First-principles data

Ba2Ge (Fm-3m) was studied in SCAN, where its cell volume (Z = 4) equals 518.8 Å³ and its volume per atom equals 43.23 Å³. Sc₂CH₂ (P3̄m1) was studied in WC, where its cell volume equals 52.30 Å³ and its number of formula units Z equals 1. Within PBEsol, MgCd₂Zn₃S₆ (P31m) is found to have a cell volume of 258.5 Å³, a number of atoms in the cell of 12 and a volume per atom of 21.54 Å³. Within r2SCAN+U, CsMnVO4 (I-4) is found to have a cell volume (Z = 2) of 300.0 Å³. Within r2SCAN, UCuBi₂ (P4/nmm) (remark: not the ground state) is found to have a cell volume of 200.5 Å³, a number of atoms in the cell of 8 and a volume per atom of 25.06 Å³. double perovskite Ba₂YSbO₆ (Fm3̄m) was studied in MACE-MPA-0 (machine-learned potential), where its cell volume (Z = 4) equals 619.9 Å³ and its volume per atom equals 15.50 Å³. Within PBEsol, CsCl-type ZrCo (remark: not the ground state) is found to have a cell volume (Z = 1) of 30.98 Å³. Ba3Sn2(BO3)3Br (C2221) was studied in r2SCAN+rVV10, where its cell volume equals 1182 Å³ and its number of atoms in the cell equals 72. K₃Nb₃O₆(BO₃)₂ (P6̄2m) was studied in r2SCAN+rVV10, where its cell volume (20 atoms) equals 261.2 Å³ and its volume per atom equals 13.06 Å³. CsYCd₃S₅ (R3m) was studied in r2SCAN, where its cell volume (hexagonal axes, Z = 3) equals 807.9 Å³. Within MACE-MPA-0+D3(BJ) (machine-learned potential), 3R-MoSSe (R3m) is found to have a cell volume (hexagonal axes) of 167.8 Å³ and a number of atoms in the cell of 9. Within r2SCAN+rVV10, RaTeI (Pma2) is found to have a cell volume (Z = 4) of 502.2 Å³ and a volume per atom of 41.85 Å³. BaSrHf₂N₄ (Pbca) was studied in r2SCAN, where its cell volume equals 1182 Å³ and its number of formula units Z equals 8. Within EAM (force field), Au3Cu2Ag (C2/m) is found to have a cell volume of 183.9 Å³ and a number of atoms in the cell of 12. Ni3In2S2 (R-3m) was studied in PET-MAD-S 1.6 (machine-learned potential), where its cell volume (hexagonal axes, 21 atoms) equals 339.0 Å³. Within HISS+SOC, CsRbF₄ (Cmmm) is found to have a cell volume of 241.1 Å³ and a number of formula units Z of 2. Within r2SCANh, AgScS₂ (R3m) is found to have a cell volume (hexagonal axes) of 250.4 Å³, a number of formula units Z of 3 and a volume per atom of 20.87 Å³. Within PET-OMat-S (machine-learned potential), ZnIn₅Ga₄ (C2/m) (remark: doubtful: it relaxed to a cell whose proportions differ from the given one's by over 8%) is found to have a cell volume of 467.1 Å³, a number of atoms in the cell of 20 and a volume per atom of 23.36 Å³. Cu₂GeTe₂S (Imm2) was studied in r2SCAN, where its cell volume equals 285.1 Å³ and its number of atoms in the cell equals 12. Within PBEsol, LaCeCuO₄ (Cmcm) is found to have a cell volume (28 atoms) of 375.2 Å³. Cu₆SnO₈ (Fm3̄m) was studied in r2SCAN, where its cell volume equals 764.4 Å³ and its number of formula units Z equals 4. Within r2SCAN+D3(BJ)-ATM, BaSO₄ (Pnma) is found to have a cell volume of 344.4 Å³ and a number of atoms in the cell of 24. Ga₅BN₆ (P6̄2m) was studied in r2SCAN+rVV10, where its cell volume equals 148.8 Å³, its number of formula units Z equals 1 and its volume per atom equals 12.40 Å³. Within LDA, Te (R3̄) (remark: doubtful: it relaxed to a cell whose proportions differ from the given one's by over 8%) is found to have a cell volume (hexagonal axes, 18 atoms) of 578.6 Å³. Within BLYP, rock-salt LiBr is found to have a cell volume of 177.4 Å³ and a number of atoms in the cell of 8. Within PET-MAD-S 1.6 (machine-learned potential), ordered Cd₀.₅Hg₀.₅S (Pmn2₁) is found to have a cell volume (8 atoms) of 206.2 Å³. Cu₃Be₈Zn (R3m) was studied in r2SCAN, where its cell volume (hexagonal axes) equals 325.8 Å³ and its number of atoms in the cell equals 36. Y6Al2O (Fm-3m) was studied in r2SCAN, where its cell volume equals 876.2 Å³ and its number of formula units Z equals 4. Cs2TaOF5 (I4mm) was studied in vdW-DF-cx, where its cell volume (18 atoms) equals 380.8 Å³ and its volume per atom equals 21.16 Å³. Within r2SCAN, BaAl₂As₂ (R3̄m) is found to have a cell volume (hexagonal axes) of 395.8 Å³ and a number of formula units Z of 3. CaNiO₂ (P4/mmm) was studied in WC, where its cell volume equals 44.65 Å³ and its number of atoms in the cell equals 4. Within PBEsol, RbNaH₂ (P4/mmm) is found to have a cell volume of 83.44 Å³ and a number of formula units Z of 1.